{"compound": "cassiterite (tin dioxide)", "system": "Sn_i, optimal growth conditions for forming the defect", "method": "r²SCAN with HSE06 band edges", "remark": "further charges may be stable", "charge-state +4 formation energy (E_F at the VB maximum) [eV]": -4.90, "charge-state +3 formation energy (E_F at the VB maximum) [eV]": -2.42, "charge-state +1 formation energy (E_F at the VB maximum) [eV]": 3.02, "charge-state 0 formation energy (E_F at the VB maximum) [eV]": 5.83}
{"compound": "Rb2NpS4", "space_group": "I4/mmm", "method": "r²SCAN+rVV10", "compression modulus [GPa]": 34}
{"compound": "Sc3PdCu8", "space_group": "P3m1", "method": "DFT (r2SCAN)", "elastic shear modulus [GPa]": 50.4, "Young's modulus [GPa]": 134, "Poisson ratio": 0.33, "volumetric mass density [g/cm^3]": 7.35, "bulk modulus [GPa]": 128, "universal elastic anisotropy (A_U)": 0.11}
{"compound": "Li4SrBi2", "space_group": "R-3m", "system": "(11-20) surface, 7.2 Å film", "method": "hybrid DFT (HSE06)", "surface ionization potential (IP) [eV]": 4.24}
{"compound": "Ca2Ag3Al5", "space_group": "#115", "method": "DFT (r2SCAN)", "mean atoms-in-molecules (AIM) basin volume for Ca [Å³]": 14.7, "mean atoms-in-molecules (AIM) basin volume for Ag [Å³]": 26.4, "mean atoms-in-molecules (AIM) basin volume for Al [Å³]": 19.9}
{"compound": "Ca3Ir2As3", "space_group": "#63", "method": "DFT (r2SCAN)", "plasma energy ħω_p [eV]": 3.24, "rms band velocity at the Fermi level [×10⁵ m/s]": 4.23, "ρ_0λ product [×10⁻¹⁶ Ω m²]": 22.4, "minimum plasma frequency [eV]": 1.92, "largest intraband plasma frequency [eV]": 4.60, "ρ_0λ along the best axis [×10⁻¹⁶ Ω m²]": 13.2}
{"compound": "Pt5Al7", "space_group": "#38", "method": "EAM (force field)", "compression modulus [GPa]": 160}
{"compound": "Fe2O2(TeO3)", "space_group": "#14", "system": "V_Fe^{×}, Wyckoff 4e, x = 0.18, y = 0.04, z = 0.09, iron-rich growth conditions", "method": "r²SCAN+U", "change in total magnetization [μB]": 4}
{"compound": "Cu2As2Se5", "space_group": "#12", "method": "r²SCAN+rVV10", "C11 [GPa]": 35.8, "C12 [GPa]": 21.9, "C13 [GPa]": 15.0, "C22 [GPa]": 89.8, "C23 [GPa]": 22.9, "C33 [GPa]": 78.4}
{"compound": "sodium tetrasulfide", "space_group": "#122", "method": "DFT (r2SCAN)", "calculated band-gap energy [eV]": 2.28}
{"compound": "YSi2(11-20) [P6/mmm]/AlAs(110) [F-43m] junction", "method": "r²SCAN+rVV10", "smallest cross-interface atomic separation [Å]": 2.48, "interfacial dipole energy [eV]": -0.736}
{"compound": "amorphous Al2O3 with a crystalline Pt metal gate, with 7 O/nm² at the interface", "method": "DFT (r2SCAN)", "remark": "a learned potential made the glass; this method failed its lab check", "effective work function [eV]": 6.885}
{"compound": "Ba3SrRu2O9", "space_group": "#164", "system": "at 300 kelvin", "method": "DFT (r2SCAN)", "frequency below which phonons contribute 50% of κ_L [cm^-1]": 56, "frequency below which phonons contribute 90% of κ_L [cm^-1]": 256}
{"compound": "orthorhombic yttrium fluoride", "system": "Ni_i diffusion, charge state 0", "method": "DFT (r2SCAN)", "E_mig along [0 1 0] [eV]": 0.77, "migration barrier ΔE_m in all three dimensions (upper limit) [eV]": 1.15}
{"compound": "chalcopyrite magnesium germanium phosphide", "method": "hybrid DFT (HSE06)", "calculated direct gap E_g^dir [eV]": 2.10, "calculated E_g^SOC [eV]": 2.10, "experiment": "MgGeP2 (sphalerite, F-43m): band gap = 2.0 eV"}
{"compound": "Li2Tl2STe3", "space_group": "#5", "system": "+1% biaxial strain parallel to (001)", "method": "DFT (PBEsol)", "lowest zone-center optical phonon frequency (negative if imaginary) [cm^-1]": 36.58}
{"compound": "M-type lutetium tantalate", "method": "hybrid DFT (HSE06)", "calculated band-gap energy [eV]": 5.75}
{"compound": "EuPdCd", "space_group": "Pnma", "system": "(001) surface, ending in Eu over Pd", "method": "DFT (r2SCAN)", "shift of the outer Eu atoms toward the vacuum, relative to the slab midplane [Å]": -0.06}
{"compound": "Ca6In5Ga", "space_group": "#65", "method": "DFT (r2SCAN)", "occupation n_5s per In atom": 1.6, "occupied In 5s band center relative to the Fermi level [eV]": -5.31, "occupation n_5p per In atom": 2.7, "occupied In 5p band center relative to the Fermi level [eV]": -1.60, "occupation n_4s per Ga atom": 1.6, "occupied Ga 4s band center relative to the Fermi level [eV]": -5.82}
{"compound": "Ge2TeSe", "space_group": "R3m", "method": "r²SCAN+rVV10", "heat of formation [eV per atom]": -0.07}
{"compound": "V3SCl7", "space_group": "Cm", "method": "r²SCAN+U+rVV10", "T_CW [K]": 18}
{"compound": "Ge2OF4", "space_group": "Cc", "system": "electrons", "method": "HSE06 + spin-orbit coupling", "thermopower at 300 K for a doping level of 1e+18 cm⁻³ [μV/K]": -589, "thermopower at 300 K for a doping level of 1e+19 cm⁻³ [μV/K]": -392, "thermopower at 300 K for a doping level of 1e+20 cm⁻³ [μV/K]": -200, "thermopower at 300 K for a doping level of 1e+21 cm⁻³ [μV/K]": -50}
{"compound": "Ba2PdBi3", "space_group": "Pmm2", "method": "r²SCAN+rVV10", "heat of formation [eV per atom]": -0.80}
{"compound": "CaPtO3(110) [Cmcm]/CsS(101) [Immm] heterojunction", "method": "r²SCAN+rVV10 with HSE06 band edges", "band offset VBM(CaPtO3) − VBM(CsS) [eV]": 0.41, "band offset CBM(CaPtO3) − CBM(CsS) [eV]": 0.82}